1. orthorhombic CuGeO3 (Pmma, orthorhombic): r2SCAN conventional cell volume (Z = 2) 121.5 Å³
2. L12 PuPt3: HSE06 (remark: doubtful) conventional cell volume (4 atoms) 70.00 Å³
3. TiCr2Mn (F-43m, cubic): r2SCAN conventional cell volume 192.7 Å³, number of atoms in the cell 16, volume per atom 12.04 Å³
4. Zr4NiGaN2 (P-6m2): MACE-MPA-0 (machine-learned potential) conventional cell volume (Z = 1) 123.9 Å³, volume per atom 15.48 Å³
5. Li2MgO2 (P-3m1, trigonal): r2SCAN conventional cell volume (5 atoms) 42.05 Å³, volume per atom 8.410 Å³
6. SrSn4Se5 (Immm): HSE06 conventional cell volume (Z = 2) 562.5 Å³, volume per atom 28.12 Å³
7. orthorhombic IrSi: PBEsol conventional cell volume (8 atoms) 112.3 Å³, volume per atom 14.04 Å³
8. In5Bi2Te (Cm, monoclinic): r2SCAN+rVV10 conventional cell volume (16 atoms) 464.0 Å³